First-principles data

- ScMnB₄ (Pbam, orthorhombic): DFT (r2SCAN) unit cell volume 211.0 Å³, number of atoms in the cell 24
- Sc₄P₃ (I4̄3d, cubic): DFT (r2SCAN) unit cell volume 498.7 Å³, number of atoms in the cell 28